Computed values

tetragonal AuGa<sub>2</sub>Pt<sub>2</sub> [P4/mbm, tetragonal] was studied in DFT-r2SCAN, where its Ga 4p PDOS per atom integrated over occupied states equals 2.3 and its barycentre of the filled part of the Ga 4p band referenced to the Fermi energy equals -4.84 eV.
NaI [Fm-3m] was studied in r²SCAN+rVV10, where its I 5p PDOS per atom integrated over occupied states equals 5.7 and its band center ε_5p − E<sub>VBM</sub> of occupied I states equals -0.97 eV.
monoclinic Fe<sub>2</sub>NbPt<sub>8</sub> [C2/m, monoclinic] was studied in DFT-r2SCAN, where its Nb 4d PDOS per atom integrated over occupied states equals 4.1, its barycentre of the filled part of the Nb 4d band referenced to the Fermi energy equals -3.58 eV, its Fe 3d PDOS per atom integrated over occupied states equals 6.4, its barycentre of the filled part of the Fe 3d band referenced to the Fermi energy equals -3.88 eV, its Pt 5d PDOS per atom integrated over occupied states equals 9.0 and its barycentre of the filled part of the Pt 5d band referenced to the Fermi energy equals -3.63 eV.
monoclinic ordered BaTe<sub>0.5</sub>Se<sub>0.25</sub>S<sub>0.25</sub> [P2/m, monoclinic] was studied in r²SCAN+rVV10, where its Ba 5p PDOS per atom integrated over occupied states equals 6.0, its band center ε_5p − E<sub>VBM</sub> of occupied Ba states equals -12.39 eV, its Te 5s PDOS per atom integrated over occupied states equals 1.8, its band center ε_5s − E<sub>VBM</sub> of occupied Te states equals -9.16 eV, its Te 5p PDOS per atom integrated over occupied states equals 5.4 and its band center ε_5p − E<sub>VBM</sub> of occupied Te states equals -0.85 eV.
Within DFT-r2SCAN, orthorhombic MgSn<sub>3</sub>Y [Pbcm, orthorhombic] is found to have an Y 4d PDOS per atom integrated over occupied states of 2.3, a barycentre of the filled part of the Y 4d band referenced to the Fermi energy of -2.12 eV, a Sn 5s PDOS per atom integrated over occupied states of 1.5, a barycentre of the filled part of the Sn 5s band referenced to the Fermi energy of -7.16 eV, a Sn 5p PDOS per atom integrated over occupied states of 2.9 and a barycentre of the filled part of the Sn 5p band referenced to the Fermi energy of -2.54 eV.
Within DFT-r2SCAN, tetragonal Ga<sub>4</sub>La<sub>2</sub>Pt<sub>3</sub>Sn [P-4m2, tetragonal] is found to have a La 5d PDOS per atom integrated over occupied states of 2.1, a barycentre of the filled part of the La 5d band referenced to the Fermi energy of -2.54 eV, a La 4f PDOS per atom integrated over occupied states of 0.2, a barycentre of the filled part of the La 4f band referenced to the Fermi energy of -1.87 eV, a Pt 5d PDOS per atom integrated over occupied states of 9.0 and a barycentre of the filled part of the Pt 5d band referenced to the Fermi energy of -3.43 eV.
Ni9Cu2Zn [P4/mmm] was studied in DFT-r2SCAN, where its Ni 3d PDOS per atom integrated over occupied states equals 8.9, its barycentre of the filled part of the Ni 3d band referenced to the Fermi energy equals -1.93 eV, its Cu 3d PDOS per atom integrated over occupied states equals 9.7, its barycentre of the filled part of the Cu 3d band referenced to the Fermi energy equals -3.14 eV, its Zn 3d PDOS per atom integrated over occupied states equals 10 and its barycentre of the filled part of the Zn 3d band referenced to the Fermi energy equals -7.35 eV.
trigonal Bi<sub>3</sub>S<sub>2</sub>Te [P-3m1, trigonal] was studied in r²SCAN+rVV10, where its Bi 6s PDOS per atom integrated over occupied states equals 1.9, its barycentre of the filled part of the Bi 6s band referenced to the Fermi energy equals -11.09 eV, its Bi 6p PDOS per atom integrated over occupied states equals 2.6, its Te 5s PDOS per atom integrated over occupied states equals 1.9, its barycentre of the filled part of the Te 5s band referenced to the Fermi energy equals -11.51 eV and its Te 5p PDOS per atom integrated over occupied states equals 4.3.
Within DFT-r2SCAN, monoclinic AmHO<sub>5</sub>S [P2<sub>1</sub>/c, monoclinic] is found to have an Am 6d PDOS per atom integrated over occupied states of 1.1, a band center ε_6d − E<sub>VBM</sub> of occupied Am states of -5.32 eV, an Am 5f PDOS per atom integrated over occupied states of 6.2, a band center ε_5f − E<sub>VBM</sub> of occupied Am states of -0.52 eV, a H 1s PDOS per atom integrated over occupied states of 0.3 and a band center ε_1s − E<sub>VBM</sub> of occupied H states of -6.51 eV.
Within DFT-r2SCAN, La2NiPt4Sb3 [P-4m2] is found to have a Pt 5d PDOS per atom integrated over occupied states of 9.1, a barycentre of the filled part of the Pt 5d band referenced to the Fermi energy of -3.67 eV, a Sb 5s PDOS per atom integrated over occupied states of 1.5, a barycentre of the filled part of the Sb 5s band referenced to the Fermi energy of -10.47 eV, a Sb 5p PDOS per atom integrated over occupied states of 3.4 and a barycentre of the filled part of the Sb 5p band referenced to the Fermi energy of -4.18 eV.
tetragonal CaIrN [P4<sub>2</sub>/mmc, tetragonal] was studied in DFT-r2SCAN, where its Ir 5d PDOS per atom integrated over occupied states equals 7.7, its barycentre of the filled part of the Ir 5d band referenced to the Fermi energy equals -2.66 eV, its N 2p PDOS per atom integrated over occupied states equals 4.3 and its barycentre of the filled part of the N 2p band referenced to the Fermi energy equals -5.16 eV.
cubic AuInZr<sub>6</sub> [Pm-3, cubic] was studied in DFT-r2SCAN, where its In 5p PDOS per atom integrated over occupied states equals 2.5 and its barycentre of the filled part of the In 5p band referenced to the Fermi energy equals -2.22 eV.
Nb4Cr2C3P3 [C2/c] was studied in DFT-r2SCAN, where its Nb 4d PDOS per atom integrated over occupied states equals 4.1, its Cr 3d PDOS per atom integrated over occupied states equals 5.0, its barycentre of the filled part of the Cr 3d band referenced to the Fermi energy equals -2.74 eV, its C 2p PDOS per atom integrated over occupied states equals 3.2, its barycentre of the filled part of the C 2p band referenced to the Fermi energy equals -4.47 eV and its P 3p PDOS per atom integrated over occupied states equals 3.6.
hexagonal Cu<sub>3</sub>S<sub>3</sub>Sr [P6<sub>3</sub>/m, hexagonal] was studied in DFT-r2SCAN, where its Cu 3d PDOS per atom integrated over occupied states equals 9.7, its barycentre of the filled part of the Cu 3d band referenced to the Fermi energy equals -2.13 eV, its S 3p PDOS per atom integrated over occupied states equals 5.1 and its barycentre of the filled part of the S 3p band referenced to the Fermi energy equals -3.51 eV.
orthorhombic CoNiSi<sub>4</sub>Th<sub>2</sub> [Amm2, orthorhombic] was studied in DFT-r2SCAN, where its Th 6d PDOS per atom integrated over occupied states equals 3.0, its barycentre of the filled part of the Th 6d band referenced to the Fermi energy equals -3.11 eV, its Th 5f PDOS per atom integrated over occupied states equals 0.6, its barycentre of the filled part of the Th 5f band referenced to the Fermi energy equals -1.92 eV, its Co 3d PDOS per atom integrated over occupied states equals 8.0 and its barycentre of the filled part of the Co 3d band referenced to the Fermi energy equals -1.79 eV.
Within DFT-r2SCAN, Pb2OsO5 [Immm] is found to have an O 2p PDOS per atom integrated over occupied states of 4.9 and a barycentre of the filled part of the O 2p band referenced to the Fermi energy of -4.07 eV.
Within r²SCAN+rVV10, Ca2Ag3USe6 [C2/m] is found to have an Ag 4d PDOS per atom integrated over occupied states of 9.9, a band center ε_4d − E<sub>VBM</sub> of occupied Ag states of -3.22 eV, a U 6d PDOS per atom integrated over occupied states of 2.6, a U 5f PDOS per atom integrated over occupied states of 2.9, a band center ε_5f − E<sub>VBM</sub> of occupied U states of -0.85 eV and a Se 4p PDOS per atom integrated over occupied states of 4.8.
Within DFT-r2SCAN, monoclinic Al<sub>7</sub>Ga<sub>2</sub>Mo<sub>2</sub> [C2/m, monoclinic] is found to have a Mo 4d PDOS per atom integrated over occupied states of 5.8, a barycentre of the filled part of the Mo 4d band referenced to the Fermi energy of -2.54 eV, a Ga 4s PDOS per atom integrated over occupied states of 1.0, a barycentre of the filled part of the Ga 4s band referenced to the Fermi energy of -7.31 eV, a Ga 4p PDOS per atom integrated over occupied states of 2.2 and a barycentre of the filled part of the Ga 4p band referenced to the Fermi energy of -4.23 eV.
fluorite-type cobalt(II) fluoride was studied in r²SCAN+U, where its Co 3d PDOS per atom integrated over occupied states equals 7.1, its band center ε_3d − E<sub>VBM</sub> of occupied Co states equals -1.91 eV, its F 2p PDOS per atom integrated over occupied states equals 5.7 and its band center ε_2p − E<sub>VBM</sub> of occupied F states equals -3.66 eV.
Within r²SCAN+rVV10, Y2MnFeCl2 [P3m1] is found to have an Y 4d PDOS per atom integrated over occupied states of 1.9, a barycentre of the filled part of the Y 4d band referenced to the Fermi energy of -2.76 eV, a Mn 3d PDOS per atom integrated over occupied states of 5.8, a barycentre of the filled part of the Mn 3d band referenced to the Fermi energy of -2.65 eV, a Fe 3d PDOS per atom integrated over occupied states of 6.8 and a barycentre of the filled part of the Fe 3d band referenced to the Fermi energy of -2.73 eV.
monoclinic BaBe<sub>2</sub>CuF<sub>8</sub> [C2/m, monoclinic] was studied in r²SCAN+U, where its Ba 5p PDOS per atom integrated over occupied states equals 5.9, its band center ε_5p − E<sub>VBM</sub> of occupied Ba states equals -9.82 eV, its Cu 3d PDOS per atom integrated over occupied states equals 9.1, its band center ε_3d − E<sub>VBM</sub> of occupied Cu states equals -2.67 eV, its F 2p PDOS per atom integrated over occupied states equals 5.7 and its band center ε_2p − E<sub>VBM</sub> of occupied F states equals -2.92 eV.
Within r²SCAN+rVV10, cubic Cl<sub>15</sub>NiTh<sub>6</sub> [Im-3m, cubic] is found to have a Cl 3p PDOS per atom integrated over occupied states of 5.3 and a barycentre of the filled part of the Cl 3p band referenced to the Fermi energy of -5.69 eV.
Within r²SCAN+rVV10, tetragonal I<sub>3</sub>K<sub>5</sub>O<sub>2</sub>Rb<sub>2</sub> [I4/mmm, tetragonal] is found to have a Rb 4p PDOS per atom integrated over occupied states of 6.0, a band center ε_4p − E<sub>VBM</sub> of occupied Rb states of -11.78 eV, a K 3p PDOS per atom integrated over occupied states of 6.0, a band center ε_3p − E<sub>VBM</sub> of occupied K states of -13.98 eV, an O 2p PDOS per atom integrated over occupied states of 5.4 and a band center ε_2p − E<sub>VBM</sub> of occupied O states of -0.41 eV.
YRh6In5 [Cmmm] was studied in DFT-r2SCAN, where its In 5p PDOS per atom integrated over occupied states equals 2.0 and its barycentre of the filled part of the In 5p band referenced to the Fermi energy equals -3.90 eV.
Within DFT-r2SCAN, tetragonal Al<sub>2</sub>IrNi<sub>2</sub>PdTi<sub>2</sub> [P-4m2, tetragonal] is found to have a Ti 3d PDOS per atom integrated over occupied states of 2.9, a barycentre of the filled part of the Ti 3d band referenced to the Fermi energy of -2.80 eV, a Ni 3d PDOS per atom integrated over occupied states of 8.9, a barycentre of the filled part of the Ni 3d band referenced to the Fermi energy of -2.41 eV, an Ir 5d PDOS per atom integrated over occupied states of 8.0 and a barycentre of the filled part of the Ir 5d band referenced to the Fermi energy of -3.89 eV.
Ca2RhSnGe [C2/m] was studied in DFT-r2SCAN, where its Ge 4s PDOS per atom integrated over occupied states equals 1.6, its barycentre of the filled part of the Ge 4s band referenced to the Fermi energy equals -8.74 eV, its Ge 4p PDOS per atom integrated over occupied states equals 3.1 and its barycentre of the filled part of the Ge 4p band referenced to the Fermi energy equals -2.92 eV.
Within DFT-r2SCAN, monoclinic Ca<sub>2</sub>CuRh [P2<sub>1</sub>/m, monoclinic] is found to have a Rh 4d PDOS per atom integrated over occupied states of 9.0, a barycentre of the filled part of the Rh 4d band referenced to the Fermi energy of -1.70 eV, a Cu 3d PDOS per atom integrated over occupied states of 9.8 and a barycentre of the filled part of the Cu 3d band referenced to the Fermi energy of -2.87 eV.
tetragonal BiNi<sub>2</sub>Sc<sub>2</sub> [P4/mbm, tetragonal] was studied in DFT-r2SCAN, where its Bi 6p PDOS per atom integrated over occupied states equals 3.7 and its barycentre of the filled part of the Bi 6p band referenced to the Fermi energy equals -3.78 eV.
Within r²SCAN+rVV10, monoclinic Cl<sub>6</sub>GaTl<sub>5</sub> [C2/m, monoclinic] is found to have a Tl 6s PDOS per atom integrated over occupied states of 1.9, a band center ε_6s − E<sub>VBM</sub> of occupied Tl states of -3.84 eV, a Tl 6p PDOS per atom integrated over occupied states of 0.8, a Ga 4s PDOS per atom integrated over occupied states of 1.9, a band center ε_4s − E<sub>VBM</sub> of occupied Ga states of -2.86 eV and a Ga 4p PDOS per atom integrated over occupied states of 0.8.
orthorhombic GaGeRbSe<sub>3</sub> [Cmcm, orthorhombic] was studied in r²SCAN+rVV10, where its Rb 4p PDOS per atom integrated over occupied states equals 6.0, its band center ε_4p − E<sub>VBM</sub> of occupied Rb states equals -11.71 eV, its Ga 4s PDOS per atom integrated over occupied states equals 1.0, its band center ε_4s − E<sub>VBM</sub> of occupied Ga states equals -7.94 eV, its Ga 4p PDOS per atom integrated over occupied states equals 1.7 and its Ge 4s PDOS per atom integrated over occupied states equals 1.9.
Within DFT-r2SCAN, orthorhombic Ag<sub>4</sub>Pr<sub>3</sub>Sn<sub>4</sub> [Immm, orthorhombic] is found to have a Sn 5p PDOS per atom integrated over occupied states of 3.1 and a barycentre of the filled part of the Sn 5p band referenced to the Fermi energy of -2.30 eV.
rhombohedral Ir<sub>3</sub>SiY<sub>2</sub> [R-3m, rhombohedral] was studied in DFT-r2SCAN, where its Y 4d PDOS per atom integrated over occupied states equals 2.1, its barycentre of the filled part of the Y 4d band referenced to the Fermi energy equals -2.94 eV, its Ir 5d PDOS per atom integrated over occupied states equals 8.0, its barycentre of the filled part of the Ir 5d band referenced to the Fermi energy equals -2.95 eV, its Si 3p PDOS per atom integrated over occupied states equals 2.8 and its barycentre of the filled part of the Si 3p band referenced to the Fermi energy equals -4.42 eV.